formula; space group; case; functional; result
InLuN2; No. 141; -; PBEsol; lowest optical phonon frequency at Γ (imaginary shown as negative) 117.6 cm^-1
UH8C14O6; No. 12; (111) surface plane, top layer O, then H; r2SCAN+rVV10; specific surface energy 0.36 J m⁻²